Simulation summary

Crystal	Space group	Theory	Result
InGaP₂(001) covered by YIn	-	r2SCAN	interface energy E_int -0.86 J/m^2
MnPd₂Ag	#139	r2SCAN	Drude plasma energy ħΩ_p 5.26 eV; Fermi velocity vF (rms) 7.28 ×10⁵ m/s; ρλ 13.4 ×10⁻¹⁶ Ω m²; smallest intraband plasma frequency 5.22 eV; maximum plasma frequency 5.35 eV; ρ × λ (best axis) 12.4 ×10⁻¹⁶ Ω m²
MnAsS₄	#12	r2SCAN+rVV10	cell volume per atom 19.2 Å^3/atom
MgV₁₀Cu₇	#38	r2SCAN	density ρ 6.90 g cm⁻³; ΔE vs. competing phases 41 meV/atom; energy of cohesion 4.19 eV atom⁻¹; DOS(EF) 0.68 per eV per atom